First-principles data

crystal	symmetry	case	theory	volume change [%]
Ga₅In₂P₅Sb₂	R3m	pressurized to 1.5 GPa	DFT-r2SCAN	-2.086